Simulation summary

Crystal; Symmetry; Case; Method; Remark; Result
TaTi2AlB; P4/mmm; -; HSEsol; -; volume 15 Å³ per atom
Zr2TaC3; I4/mmm; -; PBEsol; -; volume 12 Å³ per atom
Pd5Ag4Zn; P4/mmm; -; r²SCAN; -; "mean Bader charge (Pd) -0.20 e; mean Bader charge (Ag) 0.12 e; mean Bader charge (Zn) 0.51 e"
TiSi(111)/Si(001) interface with As substituted for Si; -; 1.12×10¹⁴/cm²; HSE06; "an idealized interface; the same calculation in r2SCAN failed its lab check"; "energy relative to the main interface site (in place of Si, in the interior of Si) 0.95 eV; energy relative to the main interface site (in place of Si, in the third atomic layer of Si) 0.35 eV; energy relative to the main interface site (in place of Si, in the second atomic layer of TiSi) 0.00 eV; energy relative to the main interface site (in place of Si, in the interior of TiSi) 0.63 eV"